When SrCrHO2 [P4/mmm] is calculated with r2SCAN, the E above hull is 0.0 meV per atom, the cohesive energy Ec is 4.80 eV atom⁻¹ and the D_calc is 5.23 g/cm³.
When interstitial Sb (Sb_i) diffusion in zinc blende ZnSe (triply positive) is calculated with r2SCAN (remark: this method missed its lab check), the migration energy Em for 3D transport is 0.32 eV.